{"compound": "glassy LaO (atomic ratio La:O = 40:60)", "system": "chlorine dopant on an oxygen site (Cl_O), mean over sites, Fermi level at the valence band's top, against Cl2 molecules and O2 molecules", "method": "hybrid DFT (HSE06)", "remark": "this method failed its lab check; a learned potential made the glass", "formation energy (charge +1) [eV]": -1.52}
{"compound": "glassy GeO (atomic ratio Ge:O = 33.3:66.7)", "system": "rhodium dopant on a germanium site (Rh_Ge), mean over sites, Fermi level at the valence band's top, against fcc Rh and Ge", "method": "DFT (r2SCAN)", "remark": "the same calculation in HSE06 failed its lab check; a learned potential made the glass", "formation energy (charge +1) [eV]": 4.13, "formation energy (charge 0) [eV]": 5.12, "formation energy (charge -1) [eV]": 7.77, "formation energy (charge -2) [eV]": 11.94}
{"compound": "glassy AlHfO (atomic ratio Al:Hf:O = 25:12.5:62.5)", "system": "arsenic dopant on a hafnium site (As_Hf), mean over sites, Fermi level at the valence band's top, against black As and hcp Hf", "method": "DFT (r2SCAN)", "remark": "the same calculation in HSE06 failed its lab check; a learned potential made the glass", "formation energy (charge +1) [eV]": 6.74, "formation energy (charge 0) [eV]": 8.79, "formation energy (charge -1) [eV]": 10.16}